formula; space group; theory; alloy formation enthalpy from the Cm parent compounds Cd2Hg4S3Se3 and Cd2Zn4S3Se3 [meV per atom]
Cd2ZnHg3S3Se3; Cm; DFT-PBEsol; 12.24